First-principles data

Calculations on Zr7Nb2N10 in P63/mmc with GGA-PBEsol yield a magnetic moment of 0.00 μB per formula unit.